Calculated properties

According to DFT (PBE), cubic Fe2TiAl in Fm-3m, cubic has a unit cell volume of 197.8 Å³, a number of atoms in the cell of 16 and a volume per atom of 12.36 Å³.
According to PET-MAD-S 1.6 (machine-learned potential), LiAlS2 in I-42d has a unit cell volume of 318.0 Å³, a number of formula units Z of 4 and a volume per atom of 19.87 Å³.
At the DFT-LDA level, rhombohedral Ge3S5Se in R3, rhombohedral shows a unit cell volume (hexagonal axes) of 520.9 Å³ and a number of formula units Z of 3.
According to DFT (PBEsol), Ti2RhPdGa2 in P-6m2 has a unit cell volume (6 atoms) of 86.70 Å³.
At the r2SCAN meta-GGA level, Pt10PbSi in Pmmm shows a unit cell volume of 188.1 Å³ and a number of atoms in the cell of 12.
According to r2SCAN meta-GGA, tetragonal Mo2IrB2 in P4/mbm, tetragonal has a unit cell volume of 112.4 Å³ and a number of formula units Z of 2.
At the r2SCAN+rVV10 level, Tl3TaSe4 in I-43m shows a unit cell volume of 488.0 Å³ and a number of formula units Z of 2.
At the r2SCAN meta-GGA level, trigonal Na2NbF6 in P-31m, trigonal shows a unit cell volume of 120.8 Å³ and a number of formula units Z of 1.
According to DFT (PBEsol), orthorhombic zirconium silicate in Imm2, orthorhombic has a unit cell volume (Z = 4) of 574.1 Å³.
According to PBE+D3(BJ), rhombohedral bismuth selenide has a unit cell volume (hexagonal axes) of 421.4 Å³ and a number of atoms in the cell of 15.
At the r2SCAN meta-GGA level, hexagonal MgRuAs in P-62m, hexagonal shows a unit cell volume (Z = 3) of 140.2 Å³.
According to PET-OMAD-S (machine-learned potential), orthorhombic Cs4AuBr3 in Cmmm, orthorhombic has a unit cell volume (16 atoms) of 737.5 Å³ and a volume per atom of 46.09 Å³.
According to DFT (PBEsol), tetragonal Sr2PtSe in P4/mmm, tetragonal has a unit cell volume of 115.5 Å³ and a number of formula units Z of 1.
At the OFR2 level, cubic Ru7Rh in Fm-3m, cubic shows a unit cell volume of 430.4 Å³ and a number of atoms in the cell of 32.
At the DFT (PBEsol) level, monoclinic Ru3CoNi2 in Cm, monoclinic shows a unit cell volume of 142.3 Å³ and a number of atoms in the cell of 12.
According to r2SCANh, hexagonal boron oxide in P-62c, hexagonal has a unit cell volume (Z = 10) of 1130 Å³ and a volume per atom of 22.60 Å³.
According to r2SCAN meta-GGA, orthorhombic Mg3Fe3SnGe2 in Pmmn, orthorhombic has a unit cell volume of 306.9 Å³ and a number of formula units Z of 2.
At the PET-OMat-S+D3(BJ) (machine-learned potential) level, rhombohedral HfSHBr in R3m, rhombohedral shows a unit cell volume (hexagonal axes) of 206.9 Å³ and a number of atoms in the cell of 12.
According to HSE06 hybrid DFT, Ba2MgS2Br2 in I4/mmm has a unit cell volume of 410.3 Å³ and a number of atoms in the cell of 14.
According to vdW-DF-cx, TlPbTeBr in R3m has a unit cell volume (hexagonal axes, 12 atoms) of 417.9 Å³.
At the r2SCAN+D4 level, monoclinic CaThI6 in C2/m, monoclinic shows a unit cell volume (Z = 2) of 723.0 Å³.
According to r2SCAN meta-GGA, orthorhombic cobalt antimony sulfide in Pbca, orthorhombic has a unit cell volume of 403.2 Å³ and a number of formula units Z of 8.
According to r2SCAN meta-GGA, hexagonal Cr7ReN16 in P-6m2, hexagonal has a unit cell volume of 193.4 Å³ and a number of formula units Z of 1.
According to PET-OMAD-S (machine-learned potential), tetragonal TaNbC2 in P4/mmm, tetragonal has a unit cell volume of 43.93 Å³ and a number of formula units Z of 1.